Simulation summary

Cr on Pd's site in PdGeS3 (space group C2/m) (in the growth that favours it most) was studied in r²SCAN+rVV10 with HSE06 band edges (remark: further charges may be stable), where its formation energy (EF = Eg/2) equals 0.83 eV.

Within r²SCAN with HSE06 band edges, Ge on Dy's site in Dy3CuGeSe7 (space group P63) (in the growth that favours it most) (remark: further charges may be stable) is found to have a formation energy (EF = Eg/2) of 0.63 eV.

A Sn antisite on the Zn site in SnZn₂SiAs₄ (space group I4̄, no. 82) (under growth conditions most conducive to the defect, on the 2a site at (0, 0, 0)) was studied in r²SCAN with HSE06 band edges, where its formation energy (EF = Eg/2) equals 0.96 eV.

A N antisite on the Ga site in ordered Ga₀.₅Al₀.₅N (space group Pmc2₁, no. 26) (growth conditions giving the lowest defect formation energy) was studied in r²SCAN with HSE06 band edges, where its formation energy (EF = Eg/2) equals 9.25 eV.